DFT results

compound & space group & functional & result \\
\hline
Zr5Zn & P4/mmm & r2SCAN & unit-cell volume (Z = 1) 130.6 Å³ \\
Sc3In2GaN6 & Amm2 & PBEsol & volume of the conventional unit cell 274.3 Å³; number of atoms in the cell 24 \\
Hg$_3$ZnSe$_2$Te$_2$ & #160 & PBEsol0 & cell volume V (hexagonal axes) 708.2 Å³; number of formula units Z 3 \\
Ta$_3$CS$_3$ & #11 & r2SCAN & unit cell volume (14 atoms) 226.8 Å³; volume per atom 16.20 Å³ \\
Sc$_2$BeC$_2$ & #139 & r²SCAN+rVV10 & unit cell volume 126.1 Å³; number of formula units Z 2 \\
YLuZr & #156 & SevenNet-l3i5 (machine-learned potential) & unit cell volume 83.74 Å³; number of atoms in the cell 3 \\
Tl$_2$CeBiS$_4$ & #10 & r²SCAN+rVV10 & unit cell volume 219.5 Å³; number of formula units Z 1 \\
Zr$_3$PtRh$_2$Zn$_3$ & #189 & PET-OMat-S (machine-learned potential) & unit cell volume 155.7 Å³; number of atoms in the cell 9; volume per atom 17.30 Å³ \\